First-principles data

## ErPt3 in Pm-3m, no. 221, (110) surface plane
r2SCAN results
specific surface energy: 2.00 J/m2

## Cu2RhTi in P4mm, no. 99, (001) surface plane
r2SCAN+rVV10 results
specific surface energy: 2.08 J/m2

## Sr3CuIrO6 in C2/c, (010) surface, ending in Sr2O2 over Sr
r2SCAN results
specific surface energy: 1.06 J/m2

## Al8Mn4Tb in I4/mmm, no. 139, (101) surface plane
r2SCAN results
specific surface energy: 1.64 J/m2

## S3Sc4 in Cmmm, no. 65, (010) surface plane
r2SCAN results
specific surface energy: 0.78 J/m2

## ordered Cd0.75Zn0.25SnAs2 in P-4, no. 81, (001) surface plane
r2SCAN+rVV10 results
specific surface energy: 0.81 J/m2

## RuSiV in P63/mmc, no. 194, (11-20) surface plane
r2SCAN results
remark: perhaps lowered by a distortion
specific surface energy: 1.99 J/m2

## Al3NiPtRu in P4mm, no. 99, (110) surface plane, film thickness 8.6 Å
PBEsol results
specific surface energy: 1.79 J/m2